Q: What does BEEF-vdW give for BaPdNiAl (R3m)?
A: The mean density of states in a window of roughly ±0.2 eV centred on E_F is 0.538 states/eV per atom and the mean Fermi velocity ⟨v_F⟩ is 4.362 10⁵ m/s.

Task: estimate the hybrid DFT (HSE06) result for Co2PtSi2 (#127).
Answer: mean density of states in a window of roughly ±0.2 eV centred on E_F 0.411 states/eV per atom